ZrNb2 (P-3m1), spin-orbit: if heavy by DFT (r2SCAN) => ω_log 10.3 meV, clean-limit London penetration depth (r2SCAN, with any spin-orbit correction) 63 nm, ξ0 (clean limit, r2SCAN + any SOC correction) 10 nm, superconducting gap variation across the Fermi surface (r2SCAN, SOC-corrected where applicable) 20 %, λ × mean-squared phonon energy from r2SCAN (SOC correction included, if any) 301 meV²